Computed values

crystal  case  functional  thickness d from the bottommost to the topmost atom [Å]  mean radial displacement of the defect's first coordination shell (positive outward) [Å]  maximum host-atom displacement Δr<sub>max</sub> [Å]
ordered InTe<sub>0.25</sub>Se<sub>0.375</sub>S<sub>0.375</sub>  neutral tellurium vacancy defect (site 2 of 2) in a sheet, 32-atom supercell  r²SCAN  5.576  -0.322  0.525